Calculated properties

formula	space group	theory	remark	result
ScCu2PS2	I4/mmm	PBEsol	-	unit-cell volume 213.7 Å³; number of atoms in the cell 12
ZrGa	I41/amd	PBE	-	unit-cell volume (16 atoms) 310.9 Å³
Nb3V3Sn2	R32	r2SCAN	-	cell volume V (hexagonal axes) 411.6 Å³; number of formula units Z 3
CaNiSnN2	P4/nmm	r2SCAN	-	cell volume V (Z = 2) 170.2 Å³
Au5Al3	Cmmm	PET-OMat-S (machine-learned potential)	doubtful: it relaxed to a cell whose proportions differ from the given one's by over 8%	conventional cell volume 270.2 Å³; number of formula units Z 2
W2MnCr3	Amm2	HSE06	-	conventional cell volume (Z = 2) 152.4 Å³
alpha-strontium germanate	-	r2SCAN	-	conventional cell volume 958.8 Å³; number of formula units Z 12
Rb3AuC4N4	R3c	r2SCAN+SOC	-	unit cell volume (hexagonal axes, 72 atoms) 1598 Å³